{"compound": "orthorhombic CaSeO₄ (calcium selenate)", "space_group": "Cmce, orthorhombic", "method": "GW (G₀W₀@r2SCAN)", "calculated Eg^dir [eV]": 7.60, "quasiparticle renormalization factor Z at the VBM": 0.79, "Z(CBM)": 0.84, "calculated band-gap energy (incl. SOC) [eV]": 7.34, "calculated minimum direct band gap with spin-orbit coupling [eV]": 7.60}
{"compound": "zinc-blende GaAs", "space_group": "F-43m", "system": "O on As's site next to Si on As's site", "method": "HSE06", "remark": "the host may rearrange around O_As–Si_As(-2)", "transition level (0/2-) above Ev [eV]": 1.23, "transition level (0/2-) below Ec [eV]": 0.12}
{"compound": "hexagonal Ga₃InSe₄", "space_group": "P6₃mc, hexagonal", "system": "evaluated at temperature T = 600 K", "method": "r2SCAN+rVV10", "lattice thermal conductivity [W/m·K]": 5.0, "isotopically pure lattice thermal conductivity [W/m·K]": 5.1, "κL at 100 nm grain size [W/m·K]": 3.5, "lattice thermal diffusivity (D_lat) [mm²/s]": 3.2, "isochoric heat capacity per unit volume [MJ/(m³ K)]": 1.59, "specific-heat-weighted anharmonic phonon linewidth in percent of frequency": 2.0}
{"compound": "orthorhombic MoWS₄", "space_group": "Cmm2, orthorhombic", "system": "point defect Re_{Mo}", "method": "r2SCAN+rVV10 with HSE06 band edges", "unpaired-electron count n_unp at a net charge of +1": 0.00, "unpaired-electron count n_unp at a net charge of 0": 1}
{"compound": "triclinic HfSnSiGeO₇", "space_group": "P1, triclinic", "method": "r2SCAN+D3(BJ)-ATM", "mean high-frequency relative permittivity": 3.971, "directionally averaged long-wavelength refractive index": 1.993}
{"compound": "HfZrN2", "space_group": "P4/mmm", "method": "PBEsol", "volumetric mass density [g/cc]": 10.66, "E_compound − E_competing phases [meV atom⁻¹]": 37, "density of states at the Fermi level [per eV per atom]": 0.32}
{"compound": "Rh2SnGe", "space_group": "P21", "method": "r2SCAN", "shear modulus [GPa]": 55, "tensile modulus [GPa]": 143}
{"compound": "orthorhombic Co₂MoTa₃", "space_group": "Fmm2, orthorhombic", "method": "r2SCAN", "volumetric mass density [g/cc]": 13.98, "E_compound − E_competing phases [meV atom⁻¹]": 72, "density of states at the Fermi level [per eV per atom]": 0.79}
{"compound": "(211)-oriented cubic Pd₃LaS₄ surface", "space_group": "Pm3̄n, cubic", "system": "top layer a half layer of S, then Pd", "method": "r2SCAN", "surface formation energy [J/m2]": 0.81}
{"compound": "monoclinic Ti₆N₅", "space_group": "C2/m, monoclinic", "method": "PBEsol+DMFT at 600 K", "percentage of magnetic-ion-derived states at the poorer edge of the DMFT gap Eg, reported as 0 if Eg is zero or set by a wide band [%]": 0.00}
{"compound": "Cu4Te2SeS", "space_group": "I-42m", "method": "r2SCAN", "ε2^inter(0.5 eV)": 49, "ε2^inter(0.75 eV)": 52, "ε2^inter(1 eV)": 16, "ε2^inter(1.25 eV)": 6.6, "ε2^inter(1.5 eV)": 3.6, "ε2^inter(2 eV)": 1.3}
{"compound": "tetragonal Fe₇ZnN₂", "space_group": "I4/mmm, tetragonal", "method": "HSE06", "electronic density of states near the Fermi level (within about 0.2 eV) [states/eV per atom]": 0.223, "spin polarization near EF [%]": -44.78, "largest local spin magnetic moment μ_spin [μ_B]": 3.132}
{"compound": "(111)-oriented B2 CuPd surface", "system": "top layer a half layer of Pd, then Cu", "method": "r2SCAN", "outward relaxation of surface Pd atoms relative to the slab center [angstrom]": -0.19}
{"compound": "In4AlN4As", "space_group": "R3m", "system": "+1.2% uniaxial strain along [0001]", "method": "PBEsol", "remark": "doubtful", "energy relative to the unstrained structure [meV atom⁻¹]": 0.891}
{"compound": "triclinic Sb₈Se₉S₃", "space_group": "P1̄, triclinic", "system": "point defect Pd_{Sb}", "method": "the study of a defect (r2SCAN+rVV10, against HSE06's band edges)", "formation energy of the defect with the Fermi level at mid-gap, under growth conditions that favour it [eV]": 0.68}
{"compound": "tetragonal SnGa₄Sb₂Se", "space_group": "I4̄2m, tetragonal", "method": "r2SCAN+rVV10", "me* (∥ ab) [m_0]": 0.057, "c-axis electron effective mass [m_0]": 0.047}
{"compound": "tetragonal NbF₄ (niobium(IV) fluoride)", "space_group": "I4/mmm, tetragonal", "system": "ε_biax = +1% in the (001) plane", "method": "rVV10", "electronic density of states near the Fermi level (within about 0.2 eV) [states/eV per atom]": 0.628, "energy relative to the unstrained structure [meV atom⁻¹]": 2.222, "average in-plane stress (σxx + σyy)/2 (tensile > 0) [GPa]": 2.730}
{"compound": "orthorhombic Ag₂BaAsS₄", "space_group": "I222, orthorhombic", "method": "r2SCAN+rVV10", "Ag-site Vzz [×10²¹ V/m²]": -13.4, "asymmetry parameter of the electric field gradient at Ag": 0.60, "Ba-site Vzz [×10²¹ V/m²]": -3.49, "asymmetry parameter of the electric field gradient at Ba": 0.55, "unsigned quadrupole coupling constant (QCC) of Ba [MHz]": 19.9, "highest-frequency Ba NQR line [MHz]": 10.4}
{"compound": "monoclinic C₄H₁₂Cu₂F₄N₂O₄", "space_group": "C2/c, monoclinic", "method": "r2SCAN+rVV10", "average Bader volume of N [Å3]": 14.1, "average Bader volume of H [Å3]": 2.9, "average Bader volume of Cu [Å3]": 9.3, "average Bader volume of C [Å3]": 10.3, "average Bader volume of O [Å3]": 16.1, "average Bader volume of F [Å3]": 14.7}
{"compound": "TiTa3Cr8", "space_group": "P3m1", "method": "r2SCAN", "400–700 nm absorption cross section per volume of a sphere in water in the small-particle limit [μm²/μm³]": 7.8, "700–1350 nm absorption cross section per volume of a sphere in water in the small-particle limit [μm²/μm³]": 2.9}
{"compound": "tau-manganese aluminum", "space_group": "P4/mmm, tetragonal", "system": "uniaxial [100] strain of +1%", "method": "HSE06", "remark": "doubtful", "lowest zone-center optical phonon frequency (negative if imaginary) [1/cm]": 249.9}
{"compound": "cubic Al₂Ru₃Pr₅", "space_group": "I2₁3, cubic", "method": "r2SCAN", "E_form [eV/atom]": -0.39}
{"compound": "orthorhombic GaIn₂TlTe₄", "space_group": "I222, orthorhombic", "method": "HSE06", "valence-band Nv*K* at the HSE06 level": 1.6, "smallest eigenvalue of the HSE06 hole effective mass tensor [m_0]": 0.31, "HSE06 hole effective mass along the heaviest direction [m_0]": 2.32, "smallest HSE06-calculated vertical energy distance from the hole band to the next band near the VB edge [eV]": 0.77, "assured HSE06 complexity factor for holes": 1.6, "assured valence-band density of states effective mass at the HSE06 level [m_0]": 0.59}
{"compound": "rhombohedral WNb₂Ba₄O₁₂", "space_group": "R3m, rhombohedral", "system": "holes in the valence band", "method": "HSE06 with spin–orbit coupling", "remark": "The holes are so heavy that they may hop rather than move in bands, which the calculation assumes", "(S²σ/τ)_max at T = 300 K [×10¹⁰ W/(m K² s)]": 21, "(S²σ/τ)_max at T = 600 K [×10¹⁰ W/(m K² s)]": 27, "(S²σ/τ)_max at T = 900 K [×10¹⁰ W/(m K² s)]": 29}